Computed values

Within DD-r²SCANH, SnMnSr2O6 (I4/m, tetragonal) (remark: other calculations of this phase find no net moment) is found to have a magnetic moment of 3.0 μB per formula unit.
CrPO5 (P4/n, tetragonal) was studied in vdW-DF-cx, where its total magnetic moment equals 1.00 μB per formula unit.
GeSiO4 (P3121, trigonal) was studied in r²SCAN, where its total magnetic moment equals 0.00 μB per formula unit.
Within LDA, RuAg (R-3m) is found to have a magnetic moment of 0.00 μB per formula unit.
LuNiSi (Pnma) was studied in PBE, where its magnetic moment per formula unit equals 0.00 μB.
RbGeI3 (Cc, monoclinic) was studied in r²SCAN+rVV10, where its magnetic moment per formula unit equals 0.00 μB.
Within revPBE, MnCrP2 (P-3m1, trigonal) (remark: another spin order may be lower) is found to have a magnetic moment of 1.35 μB per formula unit.
Bi2Cl (C2/m) was studied in r²SCAN+D4, where its total spin moment equals 0.00 μB/formula unit.
Li2Si3O7 (Pbcm, orthorhombic) was studied in r²SCAN, where its magnetic moment equals 0.00 μB/formula unit.
Zr2FePbO6 (P4/mmm, tetragonal) was studied in PBEsol (remark: another spin order may be lower), where its total spin moment equals 4.0 μB per formula unit.
CrFeTl2F6 (I4/mmm, tetragonal) was studied in r²SCAN+U, where its net magnetic moment per f.u. equals 0.00 μ_B.
Ru2Mn4SiGe (P-4m2, tetragonal) was studied in rev-vdW-DF2 (remark: doubtful; another spin order may be lower), where its total magnetic moment equals 4.03 μB/formula unit.